Compound	Symmetry	Functional	Remark	Result
AuF	P2_1/m, monoclinic	HSE06 with spin–orbit coupling	-	undoped Seebeck coefficient along the third-best conducting direction at room temperature -465 μV/K; undoped Seebeck coefficient along the third-best conducting direction at 600 K -380 μV/K; undoped Seebeck coefficient along the third-best conducting direction at 900 K -348 μV/K
Sb2Te2S	R-3m, rhombohedral	r²SCAN with spin–orbit coupling	The undoped crystal's own electrons and holes change the coefficient by 10 μV/K or more up to 10¹⁸ per cm³ at 300 K, up to 10¹⁹ at 600 K and up to 10¹⁹ at 900 K, and the second set's often at heavier doping and lower temperature too. Those values hang on the gap, and on giving electrons and holes the same relaxation time. r2SCAN usually makes a gap too narrow. HSE06 gives these bands a gap of 0.15 eV	undoped thermopower at 600 K with ∇T along a -54 μV/K; undoped thermopower at 900 K with ∇T along a -34 μV/K; c-axis Seebeck coefficient αc (undoped, T = 600 K) 159 μV/K; c-axis Seebeck coefficient αc (undoped, T = 900 K) 212 μV/K
HoN	Fm-3m, cubic	HSE06 hybrid DFT	-	intrinsic Seebeck coefficient at 600 K -288 μV/K; intrinsic Seebeck coefficient at 900 K -199 μV/K
Ag4CdGe2S7	Cc, monoclinic	r²SCAN with spin–orbit coupling	The undoped crystal's own electrons and holes change the coefficient by 10 μV/K or more up to 10¹⁸ per cm³ at 900 K, and the second set's often at heavier doping and lower temperature too. Those values hang on the gap, and on giving electrons and holes the same relaxation time. r2SCAN usually makes a gap too narrow. HSE06 gives these bands a gap of 1.85 eV	Seebeck coefficient S of the undoped material in its most conductive direction at 900 K -610 μV/K; intrinsic Seebeck coefficient along the second most conductive axis at 900 K -584 μV/K; undoped Seebeck coefficient along the third-best conducting direction at 900 K -561 μV/K
PtSnTe	Pca21	r²SCAN with spin–orbit coupling	The undoped crystal's own electrons and holes change the coefficient by 10 μV/K or more up to 10¹⁹ per cm³ at 300 K, up to 10²⁰ at 600 K and up to 10²⁰ at 900 K, and the second set's often at heavier doping and lower temperature too. Those values hang on the gap, and on giving electrons and holes the same relaxation time. r2SCAN usually makes a gap too narrow. HSE06 gives these bands a gap of 0.17 eV	intrinsic Seebeck coefficient at room temperature 105 μV/K; intrinsic Seebeck coefficient at 600 K 85 μV/K; intrinsic Seebeck coefficient at 900 K 47 μV/K
AgInGa4Te8	C2, monoclinic	r²SCAN with spin–orbit coupling	The undoped crystal's own electrons and holes change the coefficient by 10 μV/K or more up to 10¹⁸ per cm³ at 600 K and up to 10¹⁹ at 900 K, and the second set's often at heavier doping and lower temperature too. Those values, of which some even have their sign reversed, hang on the gap, and on giving electrons and holes the same relaxation time. r2SCAN usually makes a gap too narrow. HSE06 gives these bands a gap of 0.75 eV	Seebeck coefficient S of the undoped material in its most conductive direction at room temperature -360 μV/K; Seebeck coefficient S of the undoped material in its most conductive direction at 600 K -250 μV/K; Seebeck coefficient S of the undoped material in its most conductive direction at 900 K -195 μV/K; intrinsic Seebeck coefficient along the second most conductive axis at room temperature -393 μV/K; intrinsic Seebeck coefficient along the second most conductive axis at 600 K -260 μV/K; intrinsic Seebeck coefficient along the second most conductive axis at 900 K -213 μV/K
ordered HfSe0.5S1.5	P-3m1, trigonal	HSE06 with spin–orbit coupling	-	intrinsic Seebeck coefficient at 900 K 51 μV/K
In2GeS	I-42d, tetragonal	r²SCAN with spin–orbit coupling	The undoped crystal's own electrons and holes change the coefficient by 10 μV/K or more up to 10¹⁹ per cm³ at 600 K and up to 10²⁰ at 900 K, and the second set's often at heavier doping and lower temperature too. Those values, of which some even have their sign reversed, hang on the gap, and on giving electrons and holes the same relaxation time. r2SCAN usually makes a gap too narrow. HSE06 gives these bands a gap of 0.70 eV	intrinsic Seebeck coefficient at room temperature -530 μV/K; intrinsic Seebeck coefficient at 600 K -232 μV/K; intrinsic Seebeck coefficient at 900 K -152 μV/K
CaZnAsF	P4/nmm, tetragonal	HSE06 with spin–orbit coupling	-	intrinsic Seebeck coefficient at 900 K -233 μV/K
YNbRh2Sb2	Pmn2_1, orthorhombic	HSE06 with spin–orbit coupling	-	undoped thermopower at 600 K with ∇T along a 447 μV/K; undoped thermopower at 900 K with ∇T along a 288 μV/K; intrinsic Seebeck coefficient along the b axis at 600 K -653 μV/K; intrinsic Seebeck coefficient along the b axis at 900 K -324 μV/K; c-axis Seebeck coefficient αc (undoped, T = 600 K) -184 μV/K; c-axis Seebeck coefficient αc (undoped, T = 900 K) -179 μV/K